According to r2SCAN meta-GGA, YPdAgSi₂ (space group #119) has a 4d-projected local density of states at the Fermi level per eV per yttrium atom of 0.47, a 4d-projected local density of states at the Fermi level per eV per palladium atom of 0.21, a 4d-projected local density of states at the Fermi level per eV per silver atom of 0.075 and a 3p-projected local density of states at the Fermi level per eV per silicon atom of 0.26.